Calculated properties

Se4VZr (P2/m) / PBEsol+SOC / net moment: 1.11 μB/formula unit
CuMnRbTe2 (F222) / PBEsol (remark: another spin order may be lower) / magnetic moment per formula unit: 4.98 μB
B4Ir3Rh2Sr2 (C2/m) / r²SCAN / total spin moment: 0.00 μB per formula unit
alpha-PbO2-type SnO2 (Pbcn) / r2SCAN+rVV10 / total spin moment: 0.00 μB/formula unit
Gd2P2Pd (P63/mmc) / r²SCAN (remark: the magnetic order is undecided) / total magnetic moment per formula unit: 14.2 μB
Gd3Pd6Sb5 (Pmmn) / r²SCAN / total spin moment: 7.16 μB/formula unit
CuMgO2 (Cm) / PBE (remark: another spin order may be lower) / magnetic moment: 0.96 μB per formula unit
AgPdTl (P63/mmc) / r2SCAN+rVV10 / total magnetic moment: 0.00 μB/formula unit
CoNi7 (Fm-3m) / TM / magnetic moment per formula unit: 6.17 μB
AsFeTi (P-62m) / r²SCAN / net moment per formula unit: 0.00 μB
NbFe2Pt (P4/mmm) / MGGAC / magnetic moment per formula unit: 2.88 μB
As2FeMn2O9 (I4cm) / r²SCAN (remark: another spin order may be lower) / net moment per formula unit: 14.0 μB
AsFeO6ReSr (R3) / PBE (remark: another spin order may be lower) / total spin moment: 2.0 μB per formula unit
GdPaIr4 (F-43m) / r²SCAN (remark: the magnetic order is undecided) / net magnetic moment: 7.36 μB per formula unit
Li2MgSe4Sn (I-4) / HSEsol / total spin moment: 0.00 μB/formula unit
F6NiZr (Fm-3m) / PBEsol+U (remark: other calculations of this phase find no net moment) / magnetic moment: 2.0 μB/formula unit
In8As7P (F-43m) / r2SCAN+rVV10 / magnetic moment: 0.00 μB per formula unit
Cl5KNa4 (P63/mmc) / r2SCAN+rVV10 / net magnetic moment: 0.00 μB per formula unit
CrP4Sn3 (P-3) / r2SCAN+rVV10 / net magnetic moment: 2.70 μB per formula unit
Al3OsRe4 (P4/mmm) / r²SCAN / net moment per formula unit: 0.00 μB
Br6K4V (Im-3m) / r2SCAN+U (remark: the magnetic order is undecided) / magnetic moment: 0.00 μB/formula unit
Ga2NiRh3 (P-3m1) / PBEsol / magnetic moment per formula unit: 0.84 μB
GdY (R-3m) / WC (remark: not the ground state) / net moment per formula unit: 7.29 μB
orthorhombic PdSn / r²SCAN / magnetic moment: 0.00 μB per formula unit